Q: What does r²SCAN give for BaCu₅Sb₃ (Cmcm)?
A: The cell volume (36 atoms) is 730.8 Å³.